{"formula": "monoclinic CuMnO2", "xc": "r2SCAN+rVV10", "atomisation energy per atom [eV atom⁻¹]": 4.87}